Simulation summary

Compound	Symmetry	Case	Theory	Remark	Result
hafnium diarsenide (HfAs₂)	I4/mcm	-	r2SCAN meta-GGA	-	real dielectric function ε1(633 nm) 19; absorptive part ε2 of the complex permittivity for 633 nm light 13
perovskite KUO₃	-	-	TM	-	net magnetic moment μ 0.2 μ_B/atom
Sr3Ga3Ge2	Cmcm	-	r2SCAN meta-GGA	-	(ρλ)_max (worst transport axis) 91.0 ×10⁻¹⁶ Ω m²
Ga2Al3Bi5	I-4m2	-	r2SCAN+SOC	-	volume 32 A^3/atom
Hg2Zn3S2Te3	R3m	-	SG4	-	frequency of the lowest Γ-point optical mode (negative values denote imaginary frequencies) 17.95 cm^-1
Mn₃FeGe₂	Amm2	-	r2SCAN meta-GGA	-	theoretical density 7.30 g cm⁻³; decomposition energy (negative if stable) 81 meV per atom; atomisation energy per atom 3.77 eV/atom; electronic density of states at the Fermi level N(EF) 0.43 per eV per atom
HfIr₃ (110) on top of body-centered cubic W (110)	-	-	r2SCAN+rVV10	-	interface separation energy 5.87 J/m^2; minimum atom–atom distance between film and substrate 2.52 Å; contact potential difference Φ(HfIr₃) − Φ(W) -0.23 eV
Pr₂Co₂Al	Immm	-	r2SCAN meta-GGA	-	shortest Co–Co bond length 2.42 Å; closest Co–Al contact distance 2.55 Å; closest Pr–Co contact distance 3.06 Å
Ir on AlGaSb₂ (001)	-	-	r2SCAN with HSE06 band edges	this method failed a lab check: a barrier's change between two contacts on one III–V crystal; this method failed a lab check: a barrier's change between two nitrides or other such compounds on Si or Ge	n-type Schottky barrier 0.50 eV; p-type Schottky barrier 0.35 eV
Ag₈Li	P3̄m1	uniaxial strain ∥ [0001]: -2.25%	DFT (PBEsol)	doubtful	elastic strain energy 3.555 meV per atom
NiPdAs	P6̄2m	-	r2SCAN meta-GGA	-	average QTAIM charge of Ni 0.17 e; average QTAIM charge of Pd -0.03 e; average QTAIM charge of As -0.14 e
FeCrIrO₆	P3̄1c	-	r2SCAN+U	-	modulus of rigidity (G) 83.6 GPa; elastic modulus 219 GPa; Poisson's coefficient ν 0.31; theoretical density 7.13 g cm⁻³; inverse volume compressibility 187 GPa; universal anisotropy index A^U 0.54